Simulation summary

Compound  Space group  Functional  Result
AlIr$_{5}$Mg$_{2}$Si$_{2}$  P4/mbm, tetragonal  r2SCAN  N(E$_{F}$) with SOC 0.30 per eV per atom; cohesive energy with SOC 5.46 eV per atom
HfZr4Zn3  P4/mmm  r2SCAN  N(E$_{F}$) with SOC 0.68 per eV per atom; cohesive energy with SOC 4.32 eV per atom
Ba$_{2}$Au$_{6}$ZnSn  #12  r2SCAN  N(E$_{F}$) with SOC 0.31 per eV per atom
Pd$_{15}$FeHf$_{4}$  P4/mmm, tetragonal  r2SCAN  N(E$_{F}$) with SOC 0.09 per eV per atom
Bi$_{2}$InLa  P4/mmm, tetragonal  r2SCAN+rVV10  N(E$_{F}$) with SOC 0.49 per eV per atom
Zn$_{4}$AuMg$_{5}$  P4/mmm, tetragonal  r2SCAN  N(E$_{F}$) with SOC 0.29 per eV per atom
NiPa$_{2}$C$_{2}$  I4/mmm, tetragonal  r2SCAN  N(E$_{F}$) with SOC 0.50 per eV per atom
Bi6O8F  R-3  r2SCAN  N(E$_{F}$) with SOC 0.36 per eV per atom